First-principles data

mBEEF predicts that NbNi (Pm-3m, No. 221) has a unit-cell volume (Z = 1) of 28.14 Å³.
DFT (PBE) predicts that MgLaAuAl (F-43m) has a unit cell volume (Z = 4) of 372.3 Å³.
OFR2 predicts that Ta2BeNb3 (R-3m) has a conventional cell volume (hexagonal axes) of 299.5 Å³ and a number of formula units Z of 3.
DFT (r2SCAN) gives Se5Ti (Cmcm, No. 63) a volume of the conventional unit cell (Z = 4) of 613.4 Å³ and a volume per atom of 25.56 Å³.
OFR2 gives Ga3PtSc2 (P3m1, No. 156) a cell volume V of 105.7 Å³, a number of formula units Z of 1 and a volume per atom of 17.62 Å³.
DFT (r2SCAN) gives La3PAs2 (Immm) a volume of the conventional unit cell (Z = 2) of 350.3 Å³.
DFT (PBEsol) gives Au5Zn2 (C2/c, No. 15) a unit cell volume of 451.8 Å³ and a number of atoms in the cell of 28.
DFT (PBEsol) predicts that CsCu4Se3 (P4/mmm) has a volume of the conventional unit cell of 162.0 Å³ and a number of formula units Z of 1.
DFT (PBE) gives BaSb2Sr2 (P-3m1, No. 164) a unit cell volume (Z = 1) of 215.5 Å³.
DFT (r2SCAN) gives SSe3Ti3 (P6_3/m, No. 176) a cell volume V (Z = 2) of 289.5 Å³.
DFT (PBEsol) predicts that Nb3Ta2Mo (Amm2) has a conventional cell volume (Z = 2) of 205.5 Å³ and a volume per atom of 17.12 Å³.
DFT (r2SCAN) gives GaGe3Mn4Y2 (Amm2, No. 38) a unit cell volume of 362.0 Å³ and a number of atoms in the cell of 20.
PBE+U gives CdCr3O7 (R-3) a unit cell volume (hexagonal axes) of 837.5 Å³, a number of formula units Z of 6 and a volume per atom of 12.69 Å³.
HISS gives GeO8SiZr2 (I-4m2, No. 119) a unit cell volume of 268.3 Å³ and a number of formula units Z of 2.
hybrid DFT (HSE06) predicts that Sr3Fe2TeO9 (P-3c1) has a unit cell volume (Z = 2) of 369.9 Å³.
DFT (PBEsol) gives CMg2O3Ti2 (R-3m, No. 166) a conventional cell volume (hexagonal axes, 24 atoms) of 229.9 Å³.
DFT (PBE) predicts that GeHf4O16SiSnTi (Pmmm, No. 47) has a volume of the unit cell (24 atoms) of 277.7 Å³.
DFT (PBEsol) gives MnFeGe4 (I422) a cell volume V of 167.5 Å³ and a number of formula units Z of 2.
r2SCAN+D3(BJ) gives Se4I4BrCl3 (P1) a unit-cell volume of 441.6 Å³ and a number of atoms in the cell of 12.
SevenNet-0 (machine-learned potential) predicts that ordered LaP0.8As0.2 (Immm, No. 71) has a unit-cell volume (20 atoms) of 561.6 Å³.
DFT (r2SCAN) predicts that Cu3O4 (I41/amd) has a unit-cell volume of 290.8 Å³ and a number of formula units Z of 4.
DFT (r2SCAN) gives MgV8O9 (C2/m) a volume of the conventional unit cell (Z = 2) of 353.9 Å³.
r2SCAN+SOC predicts that PS2Se2Tl (P1, No. 1) has a cell volume of 165.8 Å³, a number of formula units Z of 1 and a volume per atom of 27.63 Å³.
r2SCAN+rVV10 gives C26H34N4O10 (P-1, No. 2) a unit cell volume (Z = 1) of 646.0 Å³.